DFT results

scandium selenide Sc2Se in P63/mmc, hexagonal by r²SCAN → E_f -1.2 eV per atom